We ran r2SCAN+rVV10 on C6H6Cl2CuN4 (P21) and found that its VB1–VB2 splitting in the spin channel of the VBM is 0.00 eV.
When PuMnI6 (P-31m) is calculated with r2SCAN+U+rVV10, the VB1–VB2 splitting in the spin channel of the VBM is 0.00 eV.
We ran r2SCAN on Na3IrO4 (Cmmm) and found that its VB1–VB2 splitting in the spin channel of the VBM is 0.10 eV.
When BaAg(SeO4)2 (P-1) is calculated with r2SCAN, the VB1–VB2 splitting in the spin channel of the VBM is 0.16 eV.
When V2O3F (Cmcm) is calculated with r2SCAN+U, the VB1–VB2 splitting in the spin channel of the VBM is 0.00 eV.
When Sr5Ru2N7 (P-1) is calculated with r2SCAN, the VB1–VB2 splitting in the spin channel of the VBM is 0.00 eV.
When TaAm2ScO6 (P21/c) is calculated with r2SCAN, the VB1–VB2 splitting in the spin channel of the VBM is 0.00 eV.
We ran r2SCAN+rVV10 on PuNaH2Br8 (P-1) and found that its VB1–VB2 splitting in the spin channel of the VBM is 0.00 eV.
We ran r2SCAN+rVV10 on C12H10CuN2O6 (Cc) and found that its VB1–VB2 splitting in the spin channel of the VBM is 0.11 eV.
When ZnNiHfO4 (Imma) is calculated with r2SCAN+U, the VB1–VB2 splitting in the spin channel of the VBM is 0.16 eV.
When Np2Tl3LiTe6 (C2/m) is calculated with r2SCAN+rVV10, the VB1–VB2 splitting in the spin channel of the VBM is 0.18 eV.
We ran r2SCAN on SrPuNbO6 (P-31c) and found that its VB1–VB2 splitting in the spin channel of the VBM is 0.01 eV.
We ran r2SCAN+U on CoLi4F7 (Imm2) and found that its VB1–VB2 splitting in the spin channel of the VBM is 0.07 eV.
We ran r2SCAN on Mn2Fe(CN)6 (P-31m) and found that its VB1–VB2 splitting in the spin channel of the VBM is 0.00 eV.
We ran r2SCAN on AlCoY3S7 (P63) and found that its VB1–VB2 splitting in the spin channel of the VBM is 0.01 eV.
We ran r2SCAN on K3CmO3 (Imma) and found that its VB1–VB2 splitting in the spin channel of the VBM is 0.05 eV.
When OsNa2K3O6 (C2/m) is calculated with r2SCAN, the VB1–VB2 splitting in the spin channel of the VBM is 1.35 eV.
We ran r2SCAN on LiGd4AuO8 (Cmmm) and found that its VB1–VB2 splitting in the spin channel of the VBM is 0.12 eV.
We ran r2SCAN+U on W2CrNaO8 (P2/c) and found that its VB1–VB2 splitting in the spin channel of the VBM is 0.00 eV.
We ran r2SCAN+U on Rb3FeP2O8 (C2/m) and found that its VB1–VB2 splitting in the spin channel of the VBM is 0.00 eV.
When NpPbNa2Br8 (P2/m) is calculated with r2SCAN+rVV10, the VB1–VB2 splitting in the spin channel of the VBM is 0.35 eV.
When SnNpK2S4 (P2/m) is calculated with r2SCAN+rVV10, the VB1–VB2 splitting in the spin channel of the VBM is 0.44 eV.
We ran r2SCAN+U on Sr2AlWO6 (I4/mmm) and found that its VB1–VB2 splitting in the spin channel of the VBM is 2.00 eV.
We ran r2SCAN on RhBa4O6 (R-3c) and found that its VB1–VB2 splitting in the spin channel of the VBM is 0.01 eV.
We ran r2SCAN on CrInZnSe4 (Imma) and found that its VB1–VB2 splitting in the spin channel of the VBM is 0.00 eV.
When C5H9N2O8Yb (C2221) is calculated with r2SCAN+rVV10, the VB1–VB2 splitting in the spin channel of the VBM is 0.00 eV and the magnitude of the VBM offset between spin channels is 0.25 eV.
We ran r2SCAN+U on NaFe3S2O14H6 (C2) and found that its VB1–VB2 splitting in the spin channel of the VBM is 0.24 eV.
When YLiI3 (P21/m) is calculated with r2SCAN+rVV10, the VB1–VB2 splitting in the spin channel of the VBM is 0.00 eV.
When Bi3OsO7 (P21) is calculated with r2SCAN, the VB1–VB2 splitting in the spin channel of the VBM is 0.00 eV.
We ran r2SCAN on RuOF (P42/m) and found that its VB1–VB2 splitting in the spin channel of the VBM is 0.00 eV.
When Np2YK3Te6 (C2/m) is calculated with r2SCAN+rVV10, the VB1–VB2 splitting in the spin channel of the VBM is 0.10 eV.
When FeCl2F2 (Cmmm) is calculated with r2SCAN+U+rVV10, the VB1–VB2 splitting in the spin channel of the VBM is 0.02 eV.